{"compound": "NaCl-type strontium sulphide", "system": "+1.2% strain applied along the [111] axis", "method": "PBEsol", "softest optical mode frequency at q = 0 (negative if unstable) [1/cm]": 182.6, "lattice thermal conductivity (κ_xx + κ_yy + κ_zz)/3 at 300 K [W/m·K]": 11.97, "lattice thermal conductivity κ_⊥ (normal to c) at 300 K [W/m·K]": 11.97, "lattice thermal conductivity κ_L along c at 300 K [W/m·K]": 11.97, "isotropic average of the lattice thermal conductivity tensor at 300 K in the absence of isotopic disorder [W/m·K]": 12.07}
{"compound": "LaAsTe", "space_group": "P21/m", "method": "r²SCAN+D4", "formation energy [eV atom⁻¹]": -1.48}
{"compound": "yttrium monocarbide (YC)", "space_group": "Pnma", "method": "a learned potential, Reuss's bound at 300 K, on a structure that the potential relaxed and DFT didn't", "Reuss-averaged bulk modulus B_R at 300 K (ML potential) [GPa]": 123.5}
{"compound": "Pb3SSeTe", "space_group": "P3m1", "method": "PET-OMAD-S (machine-learned potential)", "B_0 [GPa]": 48}
{"compound": "Tl2CdSe2", "space_group": "Ibam", "method": "r²SCAN+rVV10", "V/N [Å³/atom]": 30.3}
{"compound": "Gd8O5N4H2", "space_group": "R3m", "method": "r²SCAN", "formation energy [eV atom⁻¹]": -2.44}
{"compound": "Hf2N2O(101) surface", "space_group": "I4/mmm", "system": "11.2 Å thin film", "method": "TPSS", "surface electron affinity [eV]": 2.52}
{"compound": "La2SSe2", "space_group": "P-6m2", "method": "PBE", "softest optical mode frequency at q = 0 (negative if unstable) [1/cm]": -54.76, "ε_∞ (isotropic average)": 5.929}